Simulation summary

r²SCAN+U gives PuMnRbO6 (space group P312) a magnetic moment of 0.44 μB per atom.
HSE06 predicts that NiV (space group Pm-3m) has a magnetic moment of 1.50 μB per atom.
r²SCAN+U predicts that NpCoCaO6 (space group P-31c) has a magnetic moment of 0.00 μB per atom.
r²SCAN+rVV10 predicts that NiCeBaSe4 (space group P21/m) has a magnetic moment of 0.00 μB per atom.
r²SCAN0 gives HgSiO3 (space group P63/m) a magnetic moment of 0.00 μB per atom.
LDA predicts that AgCu2Ru (space group F-43m) has a magnetic moment of 0.27 μB per atom.
r²SCAN+rVV10 predicts that NpLiKTe3 (space group P21/m) has a magnetic moment of 0.00 μB per atom.
r2SCAN predicts that Sm4TaN5 (space group C2/m) (remark: 4f moments left out) has a magnetic moment of 0.00 μB per atom.
r²SCAN+rVV10 gives CoTe (space group P4/nmm) a magnetic moment of 0.00 μB per atom.
r2SCAN predicts that GaBiO3 (space group Amm2) has a magnetic moment of 0.00 μB per atom.
r²SCAN+U gives V3O4F2 (space group P21) a magnetic moment of 0.56 μB per atom.
r²SCAN+SOC predicts that Al8CoFeTi2 (space group I4/mmm) has a magnetic moment of 0.08 μB per atom.
r²SCANh predicts that zircon-type VEuO4 has a magnetic moment of 1.00 μB per atom.
r2SCAN gives Ni10ZrLa (space group Pmmm) a magnetic moment of 0.27 μB per atom.
LDA gives Pt6CrV (space group P4/mmm) ((001) biaxial strain, ε_∥ = +1.5%, ε_⊥ = 0) a magnetic moment of 0.48 μB per atom.
r2SCAN gives Y3Ir (space group Cmcm) a magnetic moment of 0.09 μB per atom.
optB86b-vdW gives Ti4Ni2O (space group Fd-3m) a magnetic moment of 0.07 μB per atom.
rev-vdW-DF2 gives Sb2Te (space group C2/m) a magnetic moment of 0.00 μB per atom.
PBEsol+SOC predicts that IrFe3 (space group P4/mmm) has a magnetic moment of 2.17 μB per atom.
r2SCAN predicts that Re3V5Th2Lu6B32 (space group Pm) has a magnetic moment of 0.00 μB per atom.
r2SCAN predicts that Bi2AgF8 (space group C2/m) has a magnetic moment of 0.00 μB per atom.
r2SCAN predicts that TcCs2F6 (space group P-3m1) has a magnetic moment of 0.00 μB per atom.
r2SCAN gives Mg2Y3Ca2 (space group Cmmm) a magnetic moment of 0.05 μB per atom.
HSE06+D3 predicts that C6H14Cl4CoN2 (space group P21/c) has a magnetic moment of 0.11 μB per atom.
r2SCAN gives Al2CuO4 (space group I41/amd) a magnetic moment of 0.00 μB per atom.
r²SCAN+U predicts that PtNiO4 (space group Cmmm) has a magnetic moment of 0.00 μB per atom.
HSE06 predicts that TiAcBaS4 (space group P4/nmm) has a magnetic moment of 0.00 μB per atom.
r2SCAN gives Al25Ti3 (space group R-3m) a magnetic moment of 0.00 μB per atom.
r2SCAN gives Co3La (space group Pmmn) a magnetic moment of 0.00 μB per atom.
r²SCAN+U+rVV10 gives CrTlBrCl2 (space group P4/mmm) a magnetic moment of 0.80 μB per atom.
r²SCAN+U gives KNi2TiO7As (space group R-3) a magnetic moment of 0.00 μB per atom.
r²SCAN+U predicts that Cu2AgRb3F9 (space group P-1) has a magnetic moment of 0.00 μB per atom.